Calculated properties

* orthorhombic LaZn2AlSi in Imm2, #44: r²SCAN electric field gradient Vzz at La 5.71 ×10²¹ V/m², asymmetry parameter of the electric field gradient at La 0.05, magnitude of CQ(La) 28.5 MHz, highest NQR transition frequency for La 6.10 MHz, electric field gradient Vzz at Al -1.92 ×10²¹ V/m², asymmetry parameter of the electric field gradient at Al 0.84
* rhombohedral Sr3YbRhO6 in R-3c, #167: r²SCAN electric field gradient Vzz at O 8.02 ×10²¹ V/m², asymmetry parameter of the electric field gradient at O 0.11, magnitude of CQ(O) 4.96 MHz, highest NQR transition frequency for O 1.48 MHz
* monoclinic Tl2HgBr4 in C2/m, #12: r²SCAN+rVV10 electric field gradient Vzz at Tl 5.34 ×10²¹ V/m², asymmetry parameter of the electric field gradient at Tl 0.73
* tetragonal Zr3MnRu2 in P4/mmm, #123: r²SCAN electric field gradient Vzz at Mn 0.65 ×10²¹ V/m², asymmetry parameter of the electric field gradient at Mn 0.00, magnitude of CQ(Mn) 5.19 MHz, highest NQR transition frequency for Mn 1.56 MHz, electric field gradient Vzz at Ru 0.56 ×10²¹ V/m², asymmetry parameter of the electric field gradient at Ru 0.00
* orthorhombic CaLaCuSe3 in Cmcm, #63: r²SCAN+rVV10 electric field gradient Vzz at Ca -1.72 ×10²¹ V/m², asymmetry parameter of the electric field gradient at Ca 0.27, magnitude of CQ(Ca) 1.70 MHz, highest NQR transition frequency for Ca 0.361 MHz, electric field gradient Vzz at La 3.55 ×10²¹ V/m², asymmetry parameter of the electric field gradient at La 0.54
* Ba2Pt4SnSb3 in P-4m2: r²SCAN electric field gradient Vzz at Ba -1.79 ×10²¹ V/m², asymmetry parameter of the electric field gradient at Ba 0.67, magnitude of CQ(Ba) 10.2 MHz, highest NQR transition frequency for Ba 5.47 MHz, electric field gradient Vzz at Sn -15.3 ×10²¹ V/m², asymmetry parameter of the electric field gradient at Sn 0.00
* tetragonal TiCuAu in I4mm, #107: r²SCAN electric field gradient Vzz at Ti 1.26 ×10²¹ V/m², asymmetry parameter of the electric field gradient at Ti 0.00, magnitude of CQ(Ti) 7.55 MHz, highest NQR transition frequency for Ti 1.62 MHz, electric field gradient Vzz at Cu -0.05 ×10²¹ V/m², asymmetry parameter of the electric field gradient at Cu 0.00
* NpCo2B6 in Immm: r²SCAN electric field gradient Vzz at Co -1.99 ×10²¹ V/m², asymmetry parameter of the electric field gradient at Co 0.13, magnitude of CQ(Co) 20.3 MHz, highest NQR transition frequency for Co 4.33 MHz
* Co2RhGa4 in I4/mmm: r²SCAN electric field gradient Vzz at Co -3.82 ×10²¹ V/m², asymmetry parameter of the electric field gradient at Co 0.76, magnitude of CQ(Co) 38.8 MHz, highest NQR transition frequency for Co 7.80 MHz, electric field gradient Vzz at Rh 2.71 ×10²¹ V/m², asymmetry parameter of the electric field gradient at Rh 0.00
* tetragonal CaYAlO4 in I4mm, #107: r²SCAN electric field gradient Vzz at Al 2.09 ×10²¹ V/m², asymmetry parameter of the electric field gradient at Al 0.00, magnitude of CQ(Al) 7.41 MHz, highest NQR transition frequency for Al 2.22 MHz
* monoclinic LaNiF7 in P21/c, #14: r²SCAN+U electric field gradient Vzz at La -11.1 ×10²¹ V/m², asymmetry parameter of the electric field gradient at La 0.73, magnitude of CQ(La) 55.3 MHz, highest NQR transition frequency for La 11.2 MHz, electric field gradient Vzz at Ni 0.32 ×10²¹ V/m², asymmetry parameter of the electric field gradient at Ni 0.34
* orthorhombic Bi2O3 in Pbcn, #60: r²SCAN electric field gradient Vzz at Bi -61.7 ×10²¹ V/m², asymmetry parameter of the electric field gradient at Bi 0.27, magnitude of CQ(Bi) 629 MHz, highest NQR transition frequency for Bi 104 MHz